Computed values

Sb3AsO2S4 (space group P1, No. 1)
functional: r2SCAN+D4
unit-cell volume (20 atoms): 422.4 Å³
volume per atom: 21.12 Å³

Zr2Ti2AsSb (space group I4mm)
functional: WC
unit-cell volume (12 atoms): 225.9 Å³
volume per atom: 18.82 Å³

V-Co compound V2Co (space group I4/mcm, No. 140)
functional: DFT-PBEsol
unit-cell volume (Z = 4): 146.3 Å³

Mg-Ni-Bi compound MgNi2Bi (space group P-4, No. 81)
functional: r2SCAN+rVV10
unit-cell volume (Z = 9): 608.8 Å³

zirconium monosilicide (space group Cmmm, No. 65)
functional: DFT (LDA)
unit-cell volume: 68.98 Å³
number of atoms in the cell: 4

delta-hafnium(III) nitride
functional: DFT-r2SCAN
unit-cell volume: 92.64 Å³
number of atoms in the cell: 8

Sn3SeS2 (space group Pnma, No. 62)
functional: r2SCAN+rVV10
unit-cell volume: 611.8 Å³
number of atoms in the cell: 24
volume per atom: 25.49 Å³

niobium tungsten sulfide (NbW3S8) (space group R-3m, No. 166)
functional: rev-vdW-DF2
unit-cell volume (hexagonal axes): 657.7 Å³
number of atoms in the cell: 36
volume per atom: 18.27 Å³